Calculated properties

We ran r2SCAN+rVV10 on C16H8Cl2N6NiO4 [P-1] and found that its mean Bader basin volume (Ni) is 9.7 Å³, its mean Bader basin volume (C) is 8.3 Å³, its mean Bader basin volume (O) is 17.4 Å³, its mean Bader basin volume (N) is 11.2 Å³, its mean Bader basin volume (H) is 4.8 Å³ and its mean Bader basin volume (Cl) is 27.1 Å³. When BaSr2Al2P4 [C2/m, No. 12] is calculated with r2SCAN+rVV10, the mean Bader basin volume (Ba) is 27.4 Å³, the mean Bader basin volume (Sr) is 21.5 Å³, the mean Bader basin volume (Al) is 6.7 Å³ and the mean Bader basin volume (P) is 40.0 Å³. When Sr4N2S [Cmcm, No. 63] is calculated with DFT (r2SCAN), the mean Bader basin volume (Sr) is 20.1 Å³, the mean Bader basin volume (N) is 23.6 Å³ and the mean Bader basin volume (S) is 34.7 Å³. When C10H11BrO [P2_1, No. 4] is calculated with r2SCAN+rVV10, the mean Bader basin volume (C) is 9.8 Å³, the mean Bader basin volume (H) is 6.2 Å³, the mean Bader basin volume (O) is 15.2 Å³ and the mean Bader basin volume (Br) is 33.8 Å³. We ran r2SCAN+rVV10 on CrGeSe4 [C2/m, No. 12] and found that its mean Bader basin volume (Cr) is 10.2 Å³, its mean Bader basin volume (Ge) is 13.0 Å³ and its mean Bader basin volume (Se) is 26.8 Å³. When CaY5Rh6 [Immm, No. 71] is calculated with DFT (r2SCAN), the mean Bader basin volume (Ca) is 12.5 Å³, the mean Bader basin volume (Y) is 14.5 Å³ and the mean Bader basin volume (Rh) is 25.5 Å³. When Mn2Rh [Pnma, No. 62] is calculated with DFT (r2SCAN), the mean Bader basin volume (Mn) is 11.9 Å³ and the mean Bader basin volume (Rh) is 18.2 Å³. When V3Ir2Pt3 [Immm, No. 71] is calculated with DFT (r2SCAN), the mean Bader basin volume (V) is 9.4 Å³, the mean Bader basin volume (Ir) is 16.0 Å³ and the mean Bader basin volume (Pt) is 18.1 Å³.